DFT results

We ran r²SCAN on 193Ir Mössbauer spectroscopy of AuIrY2 (Fm-3m, #225) and found that its isomer shift at Ir nuclei with respect to a metallic Ir absorber is 1.74 mm/s and its quadrupole splitting ΔEQ of Ir is 0.00 mm/s.